formula & method & Sommerfeld coefficient [mJ/(mol K²)] \\
\hline
Y2O2Bi (I4/mmm, polycrystal, nominal x = 1.6 sample, normal state at 1000 Oe) & experiment & 2.71 \\
Ni0.7475Al0.2525 & experiment & 8.401 \\
YbNi2B2C (approximate, heavy fermion, extrapolated below 2 K) & experiment & 600 \\
Pd (zero field, at 0 K) & experiment & 9.45 \\
Fe (Im-3m, α, from c/T vs T^2 intercept, not corrected for spin-wave contribution) & experiment & 4.78 \\
YbCuGe (hexagonal) & experiment & 1.35 \\
SnMo6S8 (R-3, Chevrel phase) & experiment & 105 \\
Co (P63/mmc, hcp) & experiment & 4.5 \\
YNi4.5Al0.5 (polycrystal) & experiment & 26.88 \\
Nb0.9378Ta0.0622 & experiment & 8.09 \\
Sc0.759In0.241 (P63/mmc, D0_19, at 9.98 T, spin fluctuations quenched) & experiment & 10.8 \\
CeCoIn5 & experiment & 300.3 \\
CeInPt4 (C/T at 0.1 K, 0.1 K) & experiment & 1750.2 \\
C36K & experiment & 6.99 \\
UAl2 (Fd-3m, C15 Laves, from fit with spin-fluctuation term) & experiment & 141.9 \\
Ni & experiment & 7.12 \\
YbGa1.41Si0.59 (P6/mmm, polycrystal, AlB2 type, normal state) & experiment & 8.1 \\
Sc (P63/mmc, α, hcp) & experiment & 10.334 \\
Ti (P63/mmc, hcp) & experiment & 3.35 \\
La (hexagonal) & experiment & 10.1 \\
PrV2Al20 (approximate, just above Tc of 0.05 K) & experiment & 897 \\
Ag (approximate) & experiment & 0.628 \\
EuRu4Sb12 (Im-3, filled skutterudite) & experiment & 72.9 \\
Au & experiment & 0.741 \\
UPt5 (F-43m, AuBe5 type, C15b) & experiment & 93 \\
Ir & experiment & 3.18 \\
Nb0.803Ta0.197 & experiment & 7.38 \\
CePt3Si & experiment & 390 \\
UPd2Al3 (paramagnetic state) & experiment & 210 \\
YbBiPd (F-43m, MgAgAs type) & experiment & 240 \\
YbCo2Zn20 (Fd-3m, CeCr2Al20 type, approximate value, heavy-fermion, low-temperature limit) & experiment & 8050 \\
Ti2Rh & experiment & 4.74 \\